Dy(HCO2)3 (R3m)
functional: HSE06 hybrid DFT
remark: 4f levels left out
computed direct band gap: 5.84 eV
computed E_gap with SO coupling: 5.84 eV

Mn1 Pt2 Sn4 (R-3m)
functional: r2SCAN meta-GGA
ρλ along the worst axis: 96.3 ×10⁻¹⁶ Ω m²

Mo1 O6 Sb2 (P-1), CB electrons
functional: HSE06 + SOC
highest power factor normalised by the relaxation time at 300 K: 6.4 ×10¹⁰ W/(m K² s)
highest power factor normalised by the relaxation time at 600 K: 11 ×10¹⁰ W/(m K² s)
highest power factor normalised by the relaxation time at 900 K: 14 ×10¹⁰ W/(m K² s)

Au1 In1 Mg1 (P-62m)
functional: r2SCAN meta-GGA
shortest Mg–Au distance: 2.76 Å
shortest Au–In distance: 2.92 Å